Calculated properties

CsAlO₂ [I4/mmm] | r2SCAN0 | cell volume (Z = 8) 566.1 Å³
Sc2Se [P63mc] | HSE06 | cell volume (Z = 2) 135.0 Å³
DyGaO₃ [P6₃cm] | r2SCAN | cell volume (Z = 6) 367.8 Å³
AgBiO₂ [R3̄m] | r2SCAN | cell volume (hexagonal axes) 220.8 Å³ | number of atoms in the cell 12 | volume per atom 18.40 Å³
Pb₂TlTaO₆ [Fm3̄m] | SevenNet-l3i5 (machine-learned potential) | cell volume (Z = 4) 598.2 Å³
CsFe₂Bi₂ [I4/mmm] | r2SCAN | cell volume (Z = 2) 269.1 Å³
PtTe2 [Pnnm] | HSE06 | cell volume (Z = 2) 153.3 Å³
ScHSSe [Cmc2₁] | PET-MAD-S 1.6+D3(BJ) (machine-learned potential) | cell volume (Z = 4) 346.6 Å³
TaNbAsP [Imm2] | PET-MAD-S 1.6 (machine-learned potential) | cell volume 133.2 Å³ | number of formula units Z 2
Mg₅PdIn [P4/mmm] | PBEsol+SOC | cell volume (Z = 1) 146.4 Å³
TaO₂(NO₃) [I4/m] | r2SCAN+rVV10 | cell volume 847.8 Å³ | number of formula units Z 8
YScCSe [P-3m1] | BEEF-vdW | cell volume (8 atoms) 148.0 Å³
CaSrTi₂O₆ [Pmm2] | rigid-ion Morse (force field) (remark: doubtful) | cell volume 117.3 Å³ | number of formula units Z 1
NiCuSbAs [P3m1] | PET-OMat-S (machine-learned potential) | cell volume (4 atoms) 68.39 Å³
BeHgCd₂S₄ [R3m] | r2SCAN-L | cell volume (hexagonal axes, 24 atoms) 548.1 Å³
PbCu₂S₂ [I4/mmm] | r2SCAN | cell volume 179.0 Å³ | number of formula units Z 2
Ca3ZnO [Pm-3m] | r2SCAN-L | cell volume 109.9 Å³ | number of atoms in the cell 5
β-HfB₂O₅ | SCAN | cell volume (Z = 4) 269.1 Å³
Ta₅Cu [P2/m] | EAM (force field) | cell volume 102.3 Å³ | number of atoms in the cell 6
Bi2S3 [R-3m] | r2SCAN | cell volume (hexagonal axes, Z = 3) 367.8 Å³ | volume per atom 24.52 Å³
BaGa₂Se₄ [Cccm] | r2SCAN | cell volume 823.5 Å³ | number of formula units Z 4
KLiVF6 [P312] | PBEsol | cell volume (Z = 1) 118.2 Å³ | volume per atom 13.13 Å³
Sn₃GeSi₁₀ [R3m] | MACE-MPA-0 (machine-learned potential) | cell volume (hexagonal axes, 42 atoms) 991.8 Å³
Pb₆B₁₀O₂₁ [P1̄] | r2SCAN | cell volume 460.3 Å³ | number of atoms in the cell 37
Zn₃SSeTe [Imm2] | r2SCAN | cell volume 281.3 Å³ | number of formula units Z 2
Hf₂N [Pnnm] | optPBE-vdW | cell volume 93.20 Å³ | number of atoms in the cell 6
NaCaAcBr₆ [P3̄1c] | r2SCAN+rVV10 | cell volume 621.4 Å³ | number of atoms in the cell 18
Sr₂UN₃ [Fddd] | r2SCAN | cell volume (96 atoms) 1621 Å³
Mo₂PdB₂ [Pmmn] | r2SCAN | cell volume 112.4 Å³ | number of atoms in the cell 10
Li₂MnGeO₄ [Pmn2₁] | r2SCAN+U | cell volume 178.1 Å³ | number of formula units Z 2
Al2B2PAs3 [Cm] | PET-OMat-S (machine-learned potential) | cell volume (Z = 2) 285.8 Å³
WN [P63mc] | SCAN | cell volume 46.40 Å³ | number of atoms in the cell 4